Simulation summary

According to the study of adsorption in HSE06 (starting from r2SCAN's structures), the (114) surface of Ba3Au4Ge4 (Immm) has an adsorption energy of H by HSE06 of -0.16 eV, an adsorption energy of N by HSE06 of 0.38 eV and an adsorption energy of H less that of N by HSE06 of -0.54 eV.
According to the study of adsorption in HSE06 (starting from r2SCAN+rVV10's structures), the (100) surface of LaSbS3 (P21/c) has an adsorption energy of H by HSE06 of 0.71 eV.